Computed values

Task: estimate the PBE result for Tm3Ni2Zn [Fd-3m, #227].
Answer: unit cell volume 1842 Å³ and number of atoms in the cell 96

Task: estimate the HSE06 result for La6WO12 [R-3, #148].
Answer: conventional cell volume (hexagonal axes, 57 atoms) 906.4 Å³